Simulation summary

LaAu$_{2}$Zn$_{4}$ (space group P4$_{2}$/mnm) by r²SCAN => volume of the conventional unit cell (14 atoms) 259.6 Å³
TiMoS$_{2}$Se$_{2}$ (space group P3m1) by rVV10 => conventional cell volume (Z = 1) 123.1 Å³
Ga$_{2}$MnSi (space group Fm$\bar{3}$m) by PET-OMat-S (machine-learned potential) (remark: not the ground state) => volume of the unit cell 262.7 Å³, number of atoms in the cell 16
CdMgSSe (space group P3m1) by PET-OMAD-S+D3(BJ) (machine-learned potential) => unit cell volume (4 atoms) 98.09 Å³, volume per atom 24.52 Å³
Na$_{2}$CdTe$_{2}$ (space group Ibam) by r²SCAN+rVV10 => volume of the conventional unit cell 613.4 Å³, number of formula units Z 4
DyNbN$_{2}$ (space group P6$_{3}$/mmc) by r²SCAN => unit cell volume (Z = 2) 97.28 Å³
InGa3Al4N6P2 (space group Cm) by r²SCAN => unit cell volume 431.0 Å³, number of atoms in the cell 32
lanthanum sesquisulfide (space group C2/m) by r²SCAN => unit cell volume 635.0 Å³, number of formula units Z 4, volume per atom 31.75 Å³